## Zn23Zr6Si (#225)
r2SCAN results
free-carrier plasma energy without interband screening: 2.07 eV
ħω of the lowest plasmon: 14.83 eV
solar energy absorption of an opaque layer: 43 %
T_lum (film thickness 10 nm): 20 %
average imaginary part of the interband relative permittivity (800–2500 nm): 45

## Ir3ThB2 (#191)
r2SCAN results
free-carrier plasma energy without interband screening: 4.95 eV
minimum principal-axis bare plasma energy ħω_p,min: 2.87 eV
ħω of the lowest plasmon: 22.81 eV
solar energy absorption of an opaque layer: 42 %
T_lum (film thickness 10 nm): 25 %
spectral extent of optical hyperbolicity: 0.35 eV

## Ga3Ir4TaCa2 (#115)
r2SCAN results
free-carrier plasma energy without interband screening: 3.45 eV
minimum principal-axis bare plasma energy ħω_p,min: 2.14 eV
ħω of the lowest plasmon: 15.14 eV
plasmonic FOM (−Re ε/Im ε) at 633 nm: 0.18
solar energy absorption of an opaque layer: 45 %
T_lum (film thickness 10 nm): 30 %

## Sn2InMg2Sr (#164)
r2SCAN results
free-carrier plasma energy without interband screening: 4.22 eV
minimum principal-axis bare plasma energy ħω_p,min: 2.61 eV
ħω of the lowest plasmon: 11.61 eV
plasmonic FOM (−Re ε/Im ε) at 633 nm: 0.16
solar energy absorption of an opaque layer: 37 %
T_lum (film thickness 10 nm): 15 %

## Sn3Pt2MgSr2 (#8)
r2SCAN results
free-carrier plasma energy without interband screening: 3.49 eV
minimum principal-axis bare plasma energy ħω_p,min: 2.91 eV
ħω of the lowest plasmon: 12.38 eV
solar energy absorption of an opaque layer: 46 %
T_lum (film thickness 10 nm): 30 %
spectral extent of optical hyperbolicity: 0.00 eV

## SnIrSr2N (#123)
r2SCAN results
free-carrier plasma energy without interband screening: 4.46 eV
minimum principal-axis bare plasma energy ħω_p,min: 4.07 eV
ħω of the lowest plasmon: 7.10 eV
plasmonic FOM (−Re ε/Im ε) at 633 nm: 2.0
solar energy absorption of an opaque layer: 36 %
T_lum (film thickness 10 nm): 62 %

## Ag5Se2F2 (#12)
r2SCAN results
free-carrier plasma energy without interband screening: 2.31 eV
minimum principal-axis bare plasma energy ħω_p,min: 0.90 eV
ħω of the lowest plasmon: 1.48 eV
width of the transparency window above the plasmon: 0.00 eV
solar energy absorption of an opaque layer: 68 %
T_lum (film thickness 10 nm): 69 %

## Pd7As2Se2 (#12)
r2SCAN results
free-carrier plasma energy without interband screening: 3.45 eV
minimum principal-axis bare plasma energy ħω_p,min: 3.01 eV
ħω of the lowest plasmon: 18.12 eV
plasmonic FOM (−Re ε/Im ε) at 633 nm: 0.24
solar energy absorption of an opaque layer: 42 %
T_lum (film thickness 10 nm): 30 %

## Rh2Mg11 (#217)
r2SCAN results
free-carrier plasma energy without interband screening: 4.33 eV
ħω of the lowest plasmon: 11.81 eV
plasmonic FOM (−Re ε/Im ε) at 633 nm: 0.41
solar energy absorption of an opaque layer: 32 %
T_lum (film thickness 10 nm): 19 %
average imaginary part of the interband relative permittivity (800–2500 nm): 34

## Zn11RhCa (#12)
r2SCAN results
free-carrier plasma energy without interband screening: 5.00 eV
minimum principal-axis bare plasma energy ħω_p,min: 4.20 eV
ħω of the lowest plasmon: 12.38 eV
plasmonic FOM (−Re ε/Im ε) at 633 nm: 0.72
solar energy absorption of an opaque layer: 28 %
T_lum (film thickness 10 nm): 23 %

## TiNbAl6 (P4/mmm)
r2SCAN results
free-carrier plasma energy without interband screening: 2.78 eV
minimum principal-axis bare plasma energy ħω_p,min: 2.48 eV
ħω of the lowest plasmon: 17.04 eV
solar energy absorption of an opaque layer: 48 %
T_lum (film thickness 10 nm): 17 %
spectral extent of optical hyperbolicity: 0.00 eV

## Fe3Cr (#65)
r2SCAN results
free-carrier plasma energy without interband screening: 5.19 eV
minimum principal-axis bare plasma energy ħω_p,min: 4.33 eV
ħω of the lowest plasmon: 7.36 eV
plasmonic FOM (−Re ε/Im ε) at 633 nm: 0.04
solar energy absorption of an opaque layer: 37 %
T_lum (film thickness 10 nm): 18 %

## TiCoPt2 (P4/mmm)
r2SCAN results
free-carrier plasma energy without interband screening: 2.91 eV
minimum principal-axis bare plasma energy ħω_p,min: 2.36 eV
ħω of the lowest plasmon: 11.79 eV
solar energy absorption of an opaque layer: 38 %
T_lum (film thickness 10 nm): 10 %
spectral extent of optical hyperbolicity: 0.00 eV

## RhMnZr2 (#225)
r2SCAN results
free-carrier plasma energy without interband screening: 5.34 eV
ħω of the lowest plasmon: 12.61 eV
plasmonic FOM (−Re ε/Im ε) at 633 nm: 0.52
solar energy absorption of an opaque layer: 38 %
T_lum (film thickness 10 nm): 31 %
average imaginary part of the interband relative permittivity (800–2500 nm): 34

## Sn5SbTe4 (#139)
r²SCAN+rVV10 results
free-carrier plasma energy without interband screening: 3.09 eV
minimum principal-axis bare plasma energy ħω_p,min: 2.49 eV
ħω of the lowest plasmon: 14.85 eV
plasmonic FOM (−Re ε/Im ε) at 633 nm: 0.80
solar energy absorption of an opaque layer: 29 %
T_lum (film thickness 10 nm): 13 %

## PtCoMoV (#47)
r2SCAN results
free-carrier plasma energy without interband screening: 5.16 eV
minimum principal-axis bare plasma energy ħω_p,min: 4.63 eV
ħω of the lowest plasmon: 12.96 eV
plasmonic FOM (−Re ε/Im ε) at 633 nm: 0.04
solar energy absorption of an opaque layer: 34 %
T_lum (film thickness 10 nm): 12 %